KBaWN₃ (Cmce, No. 64) / hybrid DFT (HSE06) / magnetization M: 0.00 Bohr magnetons per atom